Simulation summary

DFT (r2SCAN) predicts that Cu2SCl (space group Pmn21) has a bulk modulus K of 41 GPa.

PET-MAD-S 1.6 (machine-learned potential) predicts that tetragonal NaIn₃As₂Se₂ (space group P-4m2) has a bulk modulus K of 40 GPa.

DFT (r2SCAN) predicts that tetragonal CaWSe₄ (space group I4₁/a) has a bulk modulus K of 33 GPa.

DFT (r2SCAN) gives hexagonal CaRh₆Ge₃Si (space group P-6m2) a bulk modulus K of 190 GPa.

MACE-MPA-0 (machine-learned potential) predicts that ZrNi7 (space group P-6m2) has a bulk modulus K of 178 GPa.

DFT (r2SCAN) gives orthorhombic Nb₃PN (space group Cmcm) a bulk modulus K of 249 GPa.

PET-MAD-S 1.6 (machine-learned potential) predicts that monoclinic MgCd₂SeTe₂ (space group Cm) has a bulk modulus K of 40 GPa.

DFT (PBEsol) predicts that CaMgSi (space group Pnma) has a bulk modulus K of 53 GPa.

DFT (r2SCAN) predicts that monoclinic Ca₂MnGe₂ (space group C2/m) has a bulk modulus K of 55 GPa.

r2SCAN+D4 predicts that nevskite (BiSe) (space group P-3m1) has a bulk modulus K of 33 GPa.

DFT (r2SCAN) predicts that hexagonal Zr₆ZnBi₂ (space group P-62m) has a bulk modulus K of 108 GPa.

DFT (PBEsol) gives orthorhombic NbW (space group Cmme) a bulk modulus K of 247 GPa.

DFT (r2SCAN) gives CoNi3 (space group P4/nmm) a bulk modulus K of 219 GPa.

DFT (r2SCAN) predicts that RhAsS (space group Pca21) has a bulk modulus K of 155 GPa.

DFT (r2SCAN) predicts that Ti5TaSn2 (space group I4/mmm) has a bulk modulus K of 128 GPa.

r2SCAN+rVV10 predicts that Sr2MnTe3 (space group Pnma) has a bulk modulus K of 36 GPa.

r2SCAN+rVV10 predicts that triclinic C₁₄H₁₂N₂O₈ (space group P-1) has a bulk modulus K of 28 GPa.

r2SCAN+rVV10 gives orthorhombic selenium(IV) oxide (SeO₂) (space group Cmce) (without spin polarization) a bulk modulus K of 23 GPa.

DFT (r2SCAN) gives orthorhombic Mg₂Ag₃Sn₂ (space group Immm) a bulk modulus K of 65 GPa.

DFT (r2SCAN) predicts that orthorhombic K₂AgP (space group Cmcm) has a bulk modulus K of 25 GPa.

DFT (r2SCAN) gives SrTbIr4 (space group R-3m) a bulk modulus K of 179 GPa.

DFT (r2SCAN) gives TlVO(SO4)2 (space group P212121) a bulk modulus K of 32 GPa.

DFT (r2SCAN) gives orthorhombic Pd₂PtGe₃ (space group Pnma) a bulk modulus K of 144 GPa.

DFT (r2SCAN) predicts that tetragonal NaLi₃Mg₄Sb₄O₁₆ (space group I-42d) has a bulk modulus K of 103 GPa.